DFT results

formula; space group; functional; formation energy relative to the convex hull [meV/atom]; cohesion energy [eV/atom]; D(EF) [per eV per atom]; band value of the electronic specific heat coefficient [mJ/(mol K²)]; calculated density [g/cm^3]; ΔEf with SOC [eV/atom]
Ta2Co3Ru; P63/mmc, No. 194; r2SCAN; 74; 6.20; 1.19; 16.86; 13.28; -0.143
Ca3IrCu; Pmmn, No. 59; r2SCAN; 48; 3.69; 0.32; 3.80; 5.00; -0.224